Calculated properties

Compound	Symmetry	Functional	Result
Ti2Sn3S10	P-3m1	rVV10	cell volume 331.4 Å³; number of atoms in the cell 15
Cs₃RbCa₄As₂Sb₂	No. 107	r2SCAN	unit cell volume 955.9 Å³; number of formula units Z 2
KBa₄Sb₃O	No. 140	r2SCAN+D3(BJ)-ATM	unit cell volume 1298 Å³; number of formula units Z 4
ZrAt₂	No. 11	r2SCAN+rVV10	unit cell volume (12 atoms) 417.2 Å³; volume per atom 34.77 Å³
caesium perbromate	No. 141	r2SCAN	cell volume (Z = 4) 485.8 Å³; volume per atom 20.24 Å³
CaCdAsI	No. 187	LDA	volume of the conventional unit cell 127.7 Å³; number of formula units Z 1
CdPbGeO₄	No. 26	PBEsol	volume of the unit cell (Z = 2) 193.7 Å³; volume per atom 13.84 Å³
Au₂AlSn	No. 187	PET-OMat-S (machine-learned potential)	volume of the unit cell 85.29 Å³; number of formula units Z 1; volume per atom 21.32 Å³
Ge(TeO₃)₂	No. 14	PBE	volume of the conventional unit cell (18 atoms) 286.2 Å³; volume per atom 15.90 Å³
lanthanum oxide bromide	No. 129	r2SCAN	unit-cell volume (6 atoms) 131.0 Å³
Cs₂Na₂ZrS₃Se	No. 1	r2SCAN	volume of the conventional unit cell (Z = 1) 340.3 Å³
Cs2CdGe3Se8	P212121	rVV10	unit cell volume 1774 Å³; number of atoms in the cell 56
BaAgCl₆	No. 166	PBEsol	unit cell volume (hexagonal axes) 600.6 Å³; number of atoms in the cell 24
K2YBiSe2S2	P2/m	mBEEF	cell volume V (8 atoms) 228.9 Å³
KNa₂Sb	No. 225	r2SCAN+rVV10	conventional cell volume 451.0 Å³; number of formula units Z 4
CaPtSb	No. 62	r2SCAN	unit cell volume (12 atoms) 267.8 Å³
SbAs₄	No. 166	rev-vdW-DF2	unit cell volume (hexagonal axes, Z = 3) 329.7 Å³; volume per atom 21.98 Å³
Mg₃Zn₂BeN₄	No. 24	HSE06	volume of the unit cell 877.6 Å³; number of formula units Z 8
Hf₂Ni₂Al	No. 127	PET-OMat-S (machine-learned potential)	cell volume V 159.6 Å³; number of formula units Z 2
YMnAl	No. 74	r2SCAN+rVV10	unit cell volume 239.3 Å³; number of atoms in the cell 12
ZnCdHgO₃	No. 1	HSE06	unit-cell volume 180.5 Å³; number of atoms in the cell 12
TiAlCu₆	No. 25	PBEsol	cell volume (Z = 1) 97.16 Å³; volume per atom 12.15 Å³
uvarovite (Ca₃Cr₂Si₃O₁₂)	-	r2SCAN	volume of the conventional unit cell (Z = 8) 1730 Å³
NaLi₃NpO₅	No. 8	PBEsol	unit cell volume 212.7 Å³; number of atoms in the cell 20
SbSiTe₃	No. 148	vdW-DF-cx	unit cell volume (hexagonal axes) 938.7 Å³; number of formula units Z 6
barium hexachloroplatinate(IV)	No. 15	r2SCAN+rVV10	unit-cell volume 858.2 Å³; number of atoms in the cell 32
AgInAl₅	No. 123	HSE06	volume of the conventional unit cell (7 atoms) 135.9 Å³; volume per atom 19.42 Å³
CaAgN	P42/mmc	PET-MAD-S 1.6 (machine-learned potential)	volume of the unit cell 105.0 Å³; number of formula units Z 2; volume per atom 17.49 Å³
Ta₂NbIr	No. 123	PBEsol	conventional cell volume (4 atoms) 66.05 Å³
NbMo₅W₃	No. 44	PBEsol	unit-cell volume 281.2 Å³; number of atoms in the cell 18; volume per atom 15.62 Å³
Sn5MgO6	P4mm	rev-vdW-DF2	cell volume V 215.2 Å³; number of atoms in the cell 12
Nb₇Cr	No. 139	optB86b-vdW	volume of the unit cell (16 atoms) 274.6 Å³